First-principles data

* hexagonal ordered Ba0.75Ca0.25 (No. 187): DFT-PBEsol product of resistivity and electron mean free path along the c direction 29.38 10⁻¹⁶ Ω m²
* monoclinic ordered Sc3GeTe0.5S1.5 (No. 12): DFT (r2SCAN) single-crystal elastic constant C44 74.0 GPa, single-crystal elastic constant C55 49.6 GPa, single-crystal elastic constant C66 49.3 GPa, single-crystal elastic constant C15 10.2 GPa, single-crystal elastic constant C25 -7.7 GPa, single-crystal elastic constant C35 -6.1 GPa
* Fe5RhIr6 (Cmmm): DFT (r2SCAN) DOS(EF) 0.53 per eV per atom
* ZrW3O8 (Pm-3m): r²SCAN+U average volume per atom 10.4 A^3/atom
* ZrAuB (Cmcm): DFT (r2SCAN) 4d-projected electron count per Zr site in the occupied bands 3.0, Zr 4d-band center vs. EF (occupied states) -2.89 eV, 5d-projected electron count per Au site in the occupied bands 9.6, Au 5d-band center vs. EF (occupied states) -5.16 eV, 2p-projected electron count per B site in the occupied bands 2.6, B 2p-band center vs. EF (occupied states) -3.95 eV
* triclinic Fe4Ni7Pd (No. 2): DFT (r2SCAN) plasma energy 5.66 eV, root-mean-square Fermi velocity 4.40 ×10⁵ m/s, electrical resistivity times electron MFP 10.4 ×10⁻¹⁶ Ω m², min. plasma freq. 5.43 eV, Drude plasma energy (maximum over directions) 5.81 eV, resistivity × MFP along the best axis 9.08 ×10⁻¹⁶ Ω m²
* rhombohedral NiHfF6 (No. 148): r²SCAN+U shortest Hf–F bond length 2.00 Å, shortest Ni–F bond length 2.00 Å
* Sr2TiO4(001) on LaOF(001), lattice match 3: r²SCAN+rVV10 work of separation W_sep 0.772 J m-2, smallest cross-interface atomic separation 2.37 Å, potential step due to the interface dipole -1.45 eV
* orthorhombic Sr3SiO (No. 62), H_i, in the growth that favours it most: r²SCAN+rVV10 with HSE06 band edges (remark: further charges may be stable) formation energy in the +1 charge state with the Fermi level at the valence band maximum 0.51 eV, formation energy in the -1 charge state with the Fermi level at the valence band maximum 1.62 eV
* Pd/AlN(10-10) Schottky junction: r²SCAN with HSE06 band edges (remark: this method failed its lab check) n-type barrier height 3.59 eV, p-type barrier height 2.02 eV
* trigonal SrAu2S2 (No. 164): r²SCAN50 theoretical direct band gap 2.431 eV
* ordered Hf0.5Zr0.5O2 (No. 7), Ti_Hf-Mg_Hf complex, an ordered alloy: DFT (r2SCAN) (remark: the host may rearrange around Mg_Hf–Ti_Hf(+2); the host may rearrange around Mg_Hf–Ti_Hf(+1)) ε(2+/1+) − Ev -0.15 eV